crystal & space group & case & theory & result \\
\hline
Ba3 O6 Pt1 Zn1 & #167 & hole transport & r²SCAN with spin–orbit coupling & Seebeck coefficient at 300 K (doping 1e+18 per cm³) 727 μV/K; Seebeck coefficient at 300 K (doping 1e+19 per cm³) 528 μV/K; Seebeck coefficient at 300 K (doping 1e+20 per cm³) 330 μV/K; Seebeck coefficient at 300 K (doping 1e+21 per cm³) 128 μV/K \\
CuBS2 & P21 & electrons & HSE06 with spin–orbit coupling & Seebeck coefficient at 300 K (doping 1e+18 per cm³) -599 μV/K; Seebeck coefficient at 300 K (doping 1e+19 per cm³) -402 μV/K; Seebeck coefficient at 300 K (doping 1e+20 per cm³) -211 μV/K; Seebeck coefficient at 300 K (doping 1e+21 per cm³) -65 μV/K \\
BaSr2MgSi2O8 & P-3m1 & electrons & HSE06 with spin–orbit coupling & Seebeck coefficient at 300 K (doping 1e+18 per cm³) -380 μV/K; Seebeck coefficient at 300 K (doping 1e+19 per cm³) -191 μV/K; Seebeck coefficient at 300 K (doping 1e+20 per cm³) -57 μV/K \\
Ba2 Hf2 O7 Sr1 & #139 & hole transport & r²SCAN with spin–orbit coupling & Seebeck coefficient at 300 K (doping 1e+18 per cm³) 775 μV/K; Seebeck coefficient at 300 K (doping 1e+19 per cm³) 576 μV/K; Seebeck coefficient at 300 K (doping 1e+20 per cm³) 379 μV/K; Seebeck coefficient at 300 K (doping 1e+21 per cm³) 189 μV/K \\